Calculated properties

formula, space group, system, functional, electronic heat capacity coefficient γ [mJ/(mol K²)]
NbPd2Pt, No. 123, -, PBEsol+DMFT, 16.220
Mn6O, No. 162, "-2.25% [11-20] uniaxial strain, lateral dimensions fixed", PBEsol+DMFT, 33.453
Co6Ru, No. 12, -, PBEsol+DMFT, 61.110
Hf6Sb2V, No. 189, at p = 1.5 GPa, PBEsol+DMFT, 18.396
AgNiSn, F-43m, -, PBEsol+DMFT, 4.368
Mo5Y, No. 123, with the lattice vectors of ScMo5, PBEsol+DMFT, 11.448
cubic perovskite BaMoO3, Pm-3m, -, PBEsol+DMFT, 8.240
AlCoGa, No. 131, +2% [001] uniaxial strain, PBEsol+DMFT, 4.746